Computed values

Formula	Functional	Remark	Result
indium nitride (101̄0) [P6₃mc]/Ba₃Nb₂O₈(0001) [R3̄m] junction	r2SCAN+rVV10 with HSE06 band edges	-	band offset VBM(film) − VBM(substrate) 2.63 eV; band offset CBM(film) − CBM(substrate) -2.87 eV
Fddd BaAu2P4(001) on F-43m ZnS(110)	r2SCAN+rVV10 with HSE06 band edges	-	band offset VBM(film) − VBM(substrate) 1.14 eV; band offset CBM(film) − CBM(substrate) -1.50 eV
aluminum antimonide (110) [F4̄3m]/Ba₂BiSbO₆(101̄4) [R3̄] junction	r2SCAN+rVV10 with HSE06 band edges	-	band offset VBM(film) − VBM(substrate) 1.51 eV
F-43m ZnSe(111)A on P63/mmc InSe(0001)	r2SCAN+rVV10 with HSE06 band edges	-	band offset VBM(film) − VBM(substrate) 0.661 eV; band offset CBM(film) − CBM(substrate) 1.88 eV
tantalum borate (110) [I4₁/amd]/gallium nitride (110) [F4̄3m] junction	r2SCAN+rVV10 with HSE06 band edges	-	band offset VBM(film) − VBM(substrate) -1.80 eV; band offset CBM(film) − CBM(substrate) 0.49 eV
Cmc21 Si2N2O(010) on Fddd Ag2SO4(001), fit 2	r2SCAN+rVV10 with HSE06 band edges	-	band offset VBM(film) − VBM(substrate) -0.556 eV; band offset CBM(film) − CBM(substrate) 2.93 eV
magnesium silicon nitride (100) [Pna2₁]/zinc oxide (101̄0) [P6₃mc] junction	r2SCAN+rVV10 with HSE06 band edges	-	band offset VBM(film) − VBM(substrate) 0.547 eV; band offset CBM(film) − CBM(substrate) 3.61 eV
cuprous oxide (110) [Pn3̄m]/boron nitride (0001) [P6₃/mmc] junction	r2SCAN+rVV10 with HSE06 band edges	-	band offset VBM(film) − VBM(substrate) 2.67 eV; band offset CBM(film) − CBM(substrate) -0.899 eV
zinc silicon arsenide (110) [I4̄2d]/Ga₂AsP(100) [P4̄m2] [zincblende (110)] junction	HSE06	not checked against measurements	band offset VBM(film) − VBM(substrate) 0.07 eV; band offset CBM(film) − CBM(substrate) 0.00 eV
Ba₂BiSbO₆(112̄0) [R3̄]/barium stannate (110) [Pm3̄m] junction	r2SCAN+rVV10 with HSE06 band edges	-	band offset VBM(film) − VBM(substrate) 1.70 eV; band offset CBM(film) − CBM(substrate) 1.82 eV
Ba₃TiS₅(001) [I4/mcm]/magnesium oxide (100) [Fm3̄m] junction	r2SCAN+rVV10 with HSE06 band edges	-	band offset VBM(film) − VBM(substrate) 2.73 eV; band offset CBM(film) − CBM(substrate) -1.76 eV
barium oxide (100) [Fm3̄m]/barium chloride (001) [Pnma] junction	r2SCAN+rVV10 with HSE06 band edges	-	band offset VBM(film) − VBM(substrate) 1.98 eV; band offset CBM(film) − CBM(substrate) -1.05 eV